DFT results

## Sn₄Ge₃Si₃ (R3m, no. 160)
HSE results
volume of the unit cell (hexagonal axes): 797.7 Å³
number of formula units Z: 3
volume per atom: 26.59 Å³

## Li₂Al₂CrO₅ (C2/m, no. 12)
r2SCAN+U results
cell volume: 712.8 Å³
number of formula units Z: 8

## perovskite potassium zinc fluoride (Pm3̄m, no. 221)
r²SCAN results
unit cell volume: 66.25 Å³
number of atoms in the cell: 5
volume per atom: 13.25 Å³

## titanium dioxide (Fd3̄m, no. 227)
PET-OMAD-S+D3(BJ) (machine-learned potential) results
cell volume: 574.0 Å³
number of formula units Z: 8
volume per atom: 23.91 Å³

## CaNd8S9F8 (I4/mmm)
r²SCAN results
unit cell volume (52 atoms): 963.6 Å³

## SbSe (P63/mmc)
PBE+rVV10L results
cell volume (4 atoms): 101.9 Å³

## CsRb₅O₆ (Imm2, no. 44)
GGA-PBEsol results
unit cell volume (Z = 2): 536.1 Å³

## chalcopyrite silver indium sulfide
HSE results
unit cell volume: 397.1 Å³
number of atoms in the cell: 16

## Eu₂OI₂ (Ibam, no. 72)
r²SCAN results
cell volume V: 615.4 Å³
number of formula units Z: 4
volume per atom: 30.77 Å³

## Ca2S (R-3m)
r2SCAN+rVV10 results
cell volume V (hexagonal axes, Z = 6): 533.3 Å³

## CaGaP2O8 (C2/m)
MACE-MPA-0 (machine-learned potential) results
conventional cell volume: 303.8 Å³
number of atoms in the cell: 24

## α′-Ag₃In (Pm3̄m, no. 221)
PBE+D3(BJ) results
unit cell volume: 72.06 Å³
number of formula units Z: 1
volume per atom: 18.01 Å³

## TaNb₂W₃C₅ (Cm, no. 8)
GGA-PBEsol results
volume of the unit cell (Z = 2): 251.2 Å³
volume per atom: 11.42 Å³

## ScTa₃Zr₂ (P6̄2m, no. 189)
r2SCAN-L results
conventional cell volume (6 atoms): 123.2 Å³
volume per atom: 20.54 Å³

## PtAu (Pm3̄m, no. 221)
GGA-PBEsol results
unit cell volume (2 atoms): 32.04 Å³

## BaAlSi (P-6m2)
r2SCAN+rVV10 results
unit cell volume (3 atoms): 82.77 Å³

## Na₂AlGaS₄ (I4̄, no. 82)
PET-OMat-S (machine-learned potential) results
cell volume V: 374.6 Å³
number of formula units Z: 2
volume per atom: 23.41 Å³

## SrCaO₄ (C2/m, no. 12)
GGA-PBEsol results
cell volume V (12 atoms): 162.3 Å³
volume per atom: 13.52 Å³

## CaAg₂S₂ (P3̄m1, no. 164)
GGA-PBEsol results
cell volume V (5 atoms): 99.15 Å³

## bcc lithium
GGA-PBEsol results
unit cell volume: 40.50 Å³
number of atoms in the cell: 2
volume per atom: 20.25 Å³

## C12H8Cu3N14O6 (P-1)
r2SCAN+rVV10 results
unit cell volume (43 atoms): 476.9 Å³

## RhPt₅Al₄ (P4/mmm, no. 123)
MACE-MPA-0 (machine-learned potential) results
volume of the unit cell (Z = 1): 145.6 Å³

## Ti₂PtPd (P4/mmm, no. 123)
EAM (force field) results
unit cell volume: 65.34 Å³
number of atoms in the cell: 4

## SiGe (P3m1, no. 156)
r²SCAN results
cell volume: 170.6 Å³
number of atoms in the cell: 8
volume per atom: 21.33 Å³